Computed values

DFT (PBEsol) run on BaCrFeP2O8 (R3) finished: cell volume (hexagonal axes) = 464.3 Å³, number of formula units Z = 3, volume per atom = 11.91 Å³